Rh2B (112) in Pnma, No. 62, B termination above B and Rh by r2SCAN meta-GGA => mean in-plane tensile surface stress 2.2 N/m
RbBrCl in I4/mmm, No. 139 by r²SCAN+rVV10 => conduction-band effective mass 1.50 m₀
white tin (Sn) by the RPA on formation and cohesion (on r²SCAN's orbitals) (remark: from white Sn) => formation energy in the random phase approximation 0.01 eV atom⁻¹; vs experimental value: Sn (gray, Fd-3m): formation enthalpy -2 kJ/mol (298.15 K)
La2CuAg in Amm2 by r2SCAN meta-GGA => EFG tensor eigenvalue Vzz for Cu -3.68 ×10²¹ V/m², EFG asymmetry parameter η at the Cu site 0.48, size of the Cu NMR quadrupolar coupling CQ 19.6 MHz, highest NQR transition frequency for Cu 10.1 MHz, EFG tensor eigenvalue Vzz for Ag -9.01 ×10²¹ V/m², EFG asymmetry parameter η at the Ag site 0.55
chalcopyrite MgSiAs2, temperature: 300, mass of: As, mass: 31.0 by Boltzmann equation in r²SCAN+rVV10, with As's mass set to 31 => wave-like tunneling fraction of the lattice thermal conductivity at 300 K from the Boltzmann transport equation in r2SCAN with the mass of one element altered 1.04 %, four-phonon contribution to the total scattering rate of heat-carrying phonons at 300 K with one element's mass modified (BTE, r2SCAN) 8.4 %, κ-weighted median phonon MFP at 300 K with mass substitution on one element (Boltzmann transport, r2SCAN meta-GGA) 196.0 nm, κph,a (300 K, r2SCAN BTE, modified mass for one atomic species) 21.23 W/m-K, b-axis lattice thermal conductivity at 300 K (BTE, r2SCAN) with the atomic mass of one element changed 21.23 W/m-K, lattice thermal conductivity along the c axis at 300 K (BTE, r2SCAN, one element's mass modified) 21.09 W/m-K
MgRh3 (011) in Imm2, No. 44, Rh termination above Rh and Rh by r2SCAN meta-GGA => vacuum work function 5.27 eV
SrHfGe2O7 in C2, No. 5 by r2SCAN meta-GGA (remark: signs depend on the cell's orientation) => e14 component of the piezoelectric stress tensor 0.47 C/m2, e16 component of the piezoelectric stress tensor 0.34 C/m2, e21 component of the piezoelectric stress tensor -0.09 C/m2, e22 component of the piezoelectric stress tensor -0.38 C/m2, e23 component of the piezoelectric stress tensor -0.36 C/m2, e25 component of the piezoelectric stress tensor 0.10 C/m2
YHfN2 in R-3m, No. 166 by r2SCAN meta-GGA => visible light transmission (VLT) through a 10 nm film 89 %, hyperbolic window width 0.00 eV, mean ε2 over 800–2500 nm (interband only, no Drude term) 5.6
MgSi2 in R-3m, No. 166, on the lattice of MgGe2 by DFT (PBEsol) => resistivity–mean free path product in the basal plane 22.43 10⁻¹⁶ Ω m², ρλ along the c-axis 12.08 10⁻¹⁶ Ω m²
K2UO4 in I4/mmm, No. 139, small hole polaron by r2SCAN meta-GGA => energy gain upon self-trapping 0.36 eV, Et − Ev 0.94 eV, strain energy of the distorted lattice 0.58 eV, barrier height for site-to-site hopping 0.06 eV
Ba2OTe (001)/InP (110) interface by r²SCAN+rVV10 with HSE06 band edges => valence band offset of Ba2OTe with respect to InP -0.0698 eV, conduction band offset of Ba2OTe with respect to InP 0.964 eV
Rb2SiSe3 in P-1 by HSE06 hybrid DFT => computed energy band gap 2.99 eV
YHf3F15 in P-1, No. 2 by r2SCAN meta-GGA => distance to the convex hull 0.0 meV/atom, cohesive energy per atom 6.08 eV atom⁻¹, density 6.10 g cm⁻³, energy of formation including the spin-orbit interaction -4.160 eV atom⁻¹
CaNiAu in Imma by r2SCAN meta-GGA => elastic constant C11 123 GPa, elastic constant C12 69.8 GPa, elastic constant C13 90.8 GPa, elastic constant C22 159 GPa, elastic constant C23 74.5 GPa, elastic constant C33 139 GPa
Ag2Co3 in I4/mmm, No. 139 by PET-OMat-S (machine-learned potential) => volume per atom 13.7 Å^3/atom
K3CeY2S6 in C2/m by r²SCAN+rVV10 => average Bader charge of K 0.80 e, average Bader charge of Ce 1.88 e, average Bader charge of Y 2.04 e, average Bader charge of S -1.39 e
ordered Cd0.25Zn0.75O in Pmn2_1, No. 31, Cd_i center by r²SCAN with HSE06 band edges (remark: further charges may be stable) => (2+/+) double donor level above the valence band 1.89 eV, (2+/+) double donor level below the conduction band 0.09 eV, (+/0) donor level above the valence band 1.96 eV, (+/0) donor level below the conduction band 0.02 eV
ordered Mg0.5Hg0.25Zn0.25Te0.5Se0.5 in Pmm2, No. 25 by DFT-LDA (remark: doubtful) => average high-frequency dielectric constant 7.767, long-wavelength refractive index n∞ averaged over polarisation directions 2.787
CuFeO3 in R-3 by r²SCAN+U+rVV10 => largest site-resolved magnetic moment 3.82 Bohr magnetons, saturation magnetization 0.72 T, energy of the lowest non-ferromagnetic order relative to the ferromagnetic state -260 meV per magnetic atom
KBC9N3F5 in P2_1/c, No. 14 by r2SCAN meta-GGA => slope of Eg versus pressure 2.2 meV/GPa, computed bandgap volume deformation potential αV -0.02 eV, computed volume deformation potential of the minimum direct band gap -0.02 eV, hydrostatic bulk modulus 10.4 GPa
BiO2 in Pnna, No. 52 by r²SCAN shifted to the HSE06 gap => static refractive index n(0) 2.41, clamped-ion dielectric permittivity ε(∞) 5.78, index of refraction at 589 nm 2.66, long-wavelength Δn 0.132, refractive-index anisotropy at 589 nm 0.205, direct absorption edge (α = 1 μm⁻¹) 2.29 eV
Zr2RhAu in Amm2, No. 38 by r2SCAN meta-GGA => computed energy band gap 0.00 eV
Ba3MgGe2 in Ibam, No. 72, at 600 K by r2SCAN meta-GGA => phononic part of the thermal conductivity 0.62 W/m-K, lattice thermal conductivity without isotope scattering 0.62 W/m-K, lattice thermal conductivity at a grain size of 100 nm 0.51 W/m-K, phonon thermal diffusivity 0.53 mm²/s, heat capacity at constant volume (Cv) 1.17 MJ/(m³ K), heat-capacity-weighted anharmonic linewidth (% of frequency) 6.5
SrVSeO6 in P-31c, No. 163 by r2SCAN meta-GGA => vibrational free energy F_vib at T = 50 K 71 meV/atom, vibrational free energy F_vib at T = 100 K 70 meV/atom, vibrational free energy F_vib at T = 200 K 61 meV/atom, vibrational free energy F_vib at T = 298 K 46 meV/atom, vibrational free energy F_vib at T = 600 K -37 meV/atom, vibrational free energy F_vib at T = 1000 K -201 meV/atom